DFT results

| Crystal | Space group | Theory | Result |
|---|---|---|---|
| LaCdSb₂ | P4/nmm, no. 129 | r²SCAN+rVV10 | volume of the conventional unit cell (8 atoms) 221.9 Å³ |
| antifluorite Be₂C | - | revPBE | unit cell volume 82.44 Å³; number of atoms in the cell 12 |
| MgY₂Rh₂ | Immm, no. 71 | r2SCAN | unit-cell volume 208.1 Å³; number of formula units Z 2; volume per atom 20.81 Å³ |
| 2H-LiNbSe₂ | - | optB86b-vdW | unit cell volume (Z = 2) 144.1 Å³ |
| Nb₃SBr₆Cl | P3m1, no. 156 | r²SCAN+rVV10 | conventional cell volume (Z = 1) 272.8 Å³; volume per atom 24.80 Å³ |
| Hg6S3Se2Te | P3m1 | r²SCAN+rVV10 | unit cell volume (Z = 1) 338.1 Å³; volume per atom 28.17 Å³ |
| Co₃NiSi₈ | Pm3̄m, no. 221 | PET-OMat-S (machine-learned potential) | unit cell volume (Z = 1) 154.1 Å³ |
| Zr2VMo3N6 | P312 | PBEsol | volume of the conventional unit cell (Z = 1) 123.3 Å³ |
| inverse perovskite Ba₃PbO | - | r2SCAN | conventional cell volume 165.4 Å³; number of formula units Z 1; volume per atom 33.08 Å³ |
| Ti₄Nb₂Re₄Hg₃ | I4/mmm, no. 139 | r2SCAN | unit cell volume (Z = 2) 441.5 Å³ |
| ZrTaSnSe₆ | P3m1, no. 156 | LDA | volume of the unit cell (Z = 1) 204.5 Å³ |
| FeGa | P4/mmm, no. 123 | r2SCAN | unit cell volume 26.08 Å³; number of atoms in the cell 2 |
| ZnSb₂O₆ | P4₂/mnm, no. 136 | BLYP | unit cell volume 219.6 Å³; number of atoms in the cell 18 |
| CuZrF₆ | P3̄, no. 147 | PBEsol | volume of the unit cell 360.9 Å³; number of atoms in the cell 24; volume per atom 15.04 Å³ |
| Ru₅Ir₂Ni | R3̄m, no. 166 | PBEsol | conventional cell volume (hexagonal axes) 326.7 Å³; number of formula units Z 3 |
| hexagonal diamond Sn | P6₃/mmc, no. 194 | PBE | unit cell volume (4 atoms) 146.9 Å³ |